## FeNi31 in I4/mmm
DFT-r2SCAN results
unit-cell volume (64 atoms): 675.2 Å³
volume per atom: 10.55 Å³